compound & symmetry & system & theory & remark & result \\
\hline
AgPdH$_{3}$ & P6$_{3}$/mmc & - & MGGAC & - & DOS within ~0.2 eV of E$_{F}$ 0.130 states/eV per atom \\
Mo2Ni & I4/mcm & -1.6% biaxial strain in the (001) plane & DFT-r2SCAN & - & calculated band gap 0.0 eV \\
EuZnSbF & - & (100)-oriented film, ~8 Å thick, outermost Sb replaced by As & DFT-PBEsol & - & magnetic moment per atom 1.7 μB per atom \\
CeRu4Sb12 & Im-3 & - & r²SCANh & - & magnetic moment per atom 0.0 μB per atom \\
TlCeSn$_{2}$Br$_{8}$ & P2/m & - & r²SCAN+U & - & unsigned on-site spin magnetic moment (Ce, w/ SOC) 1.00 μB; total spin moment (SOC included) 0.99 μB per formula unit \\
Sn(NH$_{2}$)$_{2}$F$_{2}$ & C2/m & - & r²SCAN+rVV10 & - & formation energy from the elements -1.1 eV per atom \\
V$_{4}$C & I4$_{1}$/amd & - & DFT-r2SCAN & - & mass density 6.08 g/cm3 \\
BaPdO$_{2}$ & P4/mmm & - & DFT-r2SCAN & - & electronic DOS at the Fermi energy 0.38 per eV per atom \\
FeAl$_{3}$ & Cmcm & - & DFT-r2SCAN & - & ε$_{2}$^inter(3 eV) 18; ε$_{2}$^inter(5 eV) 19 \\
Sr$_{3}$CaIr$_{2}$O$_{9}$ (001) & P2$_{1}$/c & O-terminated, with O and Sr$_{2}$Ca$_{2}$ beneath and, on the other side, O-terminated, with O, O, O and Sr$_{2}$Ir$_{2}$ beneath & DFT-r2SCAN & - & average surface energy 1.46 J/m²; average isotropic surface stress (positive = tensile) 0.2 N/m \\
Ba5SnCl5 & C2/m & - & r²SCAN+rVV10 & - & ε$_{2}$^inter(0.5 eV) 6.7; ε$_{2}$^inter(0.75 eV) 2.9; ε$_{2}$^inter(1 eV) 2.3; ε$_{2}$^inter(1.25 eV) 3.4; ε$_{2}$^inter(1.5 eV) 4.2; ε$_{2}$^inter(2 eV) 3.7 \\
BaSr2In2As4 & C2/m & - & r²SCAN+rVV10 & - & m$_{e}$* 0.27 m₀ \\
Hf$_{2}$NbIn & Cmcm & - & DFT-r2SCAN & - & atomic volume 21 Å³/atom \\
MgCoF$_{6}$ & R-3 & - & r²SCAN+U shifted to the HSE06 gap & - & optical absorption edge at 1 μm⁻¹ (direct transitions only) 3.75 eV; calculated E$_{onset}$ − E$_{g}$ 0.07 eV; optical absorption edge at 10 μm⁻¹ (direct transitions only) 4.18 eV; direct absorption coefficient at 589 nm 0.00 per μm; ideal solar cell efficiency for a 0.5 μm thick absorber with direct absorption only 0.4 % \\
La$_{4}$Ni$_{2}$Rh & Fdd2 & - & DFT-r2SCAN & - & superconducting gap parameter Δ 1.5 meV; relative spread of the superconducting gap 22 %; London magnetic penetration depth 140 nm; coherence length 13 nm; phonon-enhanced Sommerfeld coefficient 38 mJ/(K² mol of formula units); density of states at the Fermi level for both spins 0.97 per eV per atom \\
Cu$_{2}$SiSe$_{3}$ & Cc & - & DFT-r2SCAN & - & electron effective mass m$_{n}$* (density of states) 0.14 m₀; conduction band effective density of states N$_{c}$ at room temperature 1.3e+18 per cm³; energy offset of the second conduction band from the first 0.74 eV; hole mass 0.63 m₀; hole DOS mass m$_{dh}$ 1.4 m₀; N$_{v}$ at room temperature 4.2e+19 per cm³ \\
WMo$_{2}$AlN$_{4}$ & P3m1 & - & PET-OMAD-S (machine-learned potential) & - & bulk modulus 248 GPa \\
cubic perovskite BaNpO$_{3}$ & - & - & DFT-r2SCAN & - & electron effective mass m$_{n}$* (density of states) 2.4 m₀; conduction band effective density of states N$_{c}$ at room temperature 9.5e+19 per cm³; energy separation to the next conduction band of the same spin 0.00 eV; hole mass 2.2 m₀; hole DOS mass m$_{dh}$ 3.2 m₀; N$_{v}$ at room temperature 1.5e+20 per cm³ \\
HfPt$_{3}$Se$_{6}$Te$_{2}$ & P3m1 & - & HSE06+D3(BJ) & - & DOS within ~0.4 eV of E$_{F}$ 0.177 states/eV per atom \\
Rb2UO2Cl4·2H2O & P-1 & (001) surface, ending in OH over ClH & DFT-r2SCAN & - & mean tensile surface stress (τ$_{11}$ + τ$_{22}$)/2 0.0 N/m \\
Ag$_{5}$Au$_{2}$Zn & Pbam & - & DFT-r2SCAN & - & volume-specific absorption cross-section σ$_{abs}$/V of a small sphere in H₂O (400–700 nm) 37 μm²/μm³; volume-specific absorption cross-section σ$_{abs}$/V of a small sphere in H₂O (700–1350 nm) 0.79 μm²/μm³ \\
Ti$_{3}$Co$_{5}$ & Cmmm & tungsten substitutional on titanium (W$_{Ti}$) (10-fold site), 1 out of 12 & DFT-r2SCAN & doubtful & substitution energy E$_{sub}$ 1.1 eV \\
CsRb$_{2}$LaBr$_{6}$ & P2$_{1}$/c & - & r²SCAN+rVV10 & - & principal component of the electric field gradient at the cesium site 5.00 ×10²¹ V/m²; electric field gradient asymmetry η at the cesium nucleus 0.85; abs(C$_{Q}$) for Cs 0.414 MHz; position of the highest-frequency peak in the cesium NQR spectrum 0.082 MHz; principal component of the electric field gradient at the rubidium site 2.64 ×10²¹ V/m²; electric field gradient asymmetry η at the rubidium nucleus 0.54 \\
Sn(100) on a Pt$_{3}$Si(11-1) substrate & - & - & r²SCAN+rVV10 & - & W$_{sep}$ 2.33 J/m²; shortest distance across the interface 2.65 angstrom; work function difference (Sn minus Pt$_{3}$Si) -1.24 eV \\
Mg2CuAs2O8 & P-1 & - & DFT-PBEsol & without LO-TO splitting & top zone-centre optical mode 865 1/cm \\
Ti8MnGe2 & Immm & - & DFT-r2SCAN & - & resistivity × MFP, worst axis 42.5 ×10⁻¹⁶ Ω m² \\
C$_{7}$H$_{7}$ClN$_{2}$ & P-1 & - & r²SCAN+rVV10 & - & convex hull distance ΔE$_{hull}$ 226 meV/atom; E$_{coh}$ per atom 4.89 eV per atom; mass density 1.49 g/cm3 \\
PbCo2SbO6 & R3 & - & r²SCAN+U & - & shortest Co–O bond length 1.94 angstrom; shortest Sb–O bond length 2.00 angstrom; shortest Pb–O bond length 2.56 angstrom \\
Cd$_{4}$BeSe$_{5}$ & I-4 & - & r²SCAN+rVV10 & - & dω/dP of the highest-frequency phonon 14.8 cm-1/GPa; Grüneisen parameter of the highest-frequency mode 1.94; min. Grüneisen γ (modes ≥ 50 cm-1) -1.3; elastic bulk modulus 58 GPa \\
Ba$_{2}$HoSbO$_{6}$ & Fm-3m & free carriers (electrons) & r²SCAN + SOC & - & Seebeck coefficient S at room temperature and doping concentration 1e+18 cm⁻³ -376 μV/K; Seebeck coefficient S at room temperature and doping concentration 1e+19 cm⁻³ -188 μV/K; Seebeck coefficient S at room temperature and doping concentration 1e+20 cm⁻³ -58 μV/K; Seebeck coefficient S at room temperature and doping concentration 1e+21 cm⁻³ -37 μV/K \\
Ge$_{7}$Si$_{3}$ & R3m & under biaxial strain of +2.4% in the (11-20) plane, other dimensions fixed & DFT-r2SCAN & - & lowest optical-branch frequency at the BZ center (negative for an imaginary mode) 54.95 1/cm \\
Rb$_{2}$MoS$_{3}$ & P-1 & - & r²SCAN+rVV10 & - & shortest Mo–S bond length 2.24 angstrom; shortest Rb–S bond length 3.29 angstrom \\